DFT results

Q: What does MACE-MPA-0 (machine-learned potential) give for ordered CdSi0.5Ge0.5O3 in R3?
A: The bulk modulus is 152 GPa.

Q: What does DFT (r2SCAN) give for Al2Pt4Ni3 in C2/m?
A: The elastic constant (C11) is 305 GPa, the elastic constant (C12) is 192 GPa, the elastic constant (C13) is 155 GPa, the elastic constant (C22) is 301 GPa, the elastic constant (C23) is 168 GPa and the elastic constant (C33) is 332 GPa.